SnPtMg (space group P6₃mc, #186)
functional: DFT (r2SCAN)
conventional cell volume: 120.1 Å³
number of formula units Z: 2

VTaN₂ (space group Pmm2, #25)
functional: DFT-PBEsol
conventional cell volume (4 atoms): 38.35 Å³

Pd3Mg7 (space group Im-3m)
functional: DFT-PBEsol
conventional cell volume: 789.2 Å³
number of formula units Z: 4

Sr3SbP (space group P21/c)
functional: r²SCAN+rVV10
conventional cell volume: 680.6 Å³
number of atoms in the cell: 20

TaFe₃Ba₃Si₂O₁₄ (space group P321, #150)
functional: r²SCAN+U
conventional cell volume (Z = 1): 334.7 Å³

Mg3Si2 (space group P4/mbm)
functional: DFT (r2SCAN)
conventional cell volume (10 atoms): 190.2 Å³
volume per atom: 19.02 Å³

Pd2Pt8Ga (space group C2/m)
functional: DFT (r2SCAN)
conventional cell volume (22 atoms): 332.0 Å³

AgCd2GaSe4 (space group Cm)
functional: DFT-PBEsol
conventional cell volume (16 atoms): 420.8 Å³

Hf2Nb3MoN6 (space group Amm2)
functional: hybrid DFT (HSE06)
conventional cell volume: 256.5 Å³
number of formula units Z: 2

SnGaInO₅ (space group P2/m, #10)
functional: DFT (r2SCAN)
conventional cell volume (32 atoms): 410.2 Å³

Sn₂LaNaO₆ (space group R3, #146)
functional: DFT (r2SCAN)
remark: doubtful
conventional cell volume (hexagonal axes): 384.7 Å³
number of formula units Z: 3
volume per atom: 12.82 Å³

orthorhombic BaCl2 (space group Pnma)
functional: DFT-PBE
conventional cell volume (12 atoms): 374.8 Å³
volume per atom: 31.23 Å³

PdPt7Ge2 (space group Cm)
functional: MACE-MPA-0 (machine-learned potential)
conventional cell volume: 329.6 Å³
number of atoms in the cell: 20

Mo₂SiP (space group Imm2, #44)
functional: DFT (r2SCAN)
conventional cell volume: 117.6 Å³
number of formula units Z: 2

ZnHgCd₃Te₅ (space group Cm, #8)
functional: Stillinger-Weber (force field)
conventional cell volume (20 atoms): 654.5 Å³

rock-salt titanium nitride
functional: DFT-PBEsol
conventional cell volume: 74.32 Å³
number of atoms in the cell: 8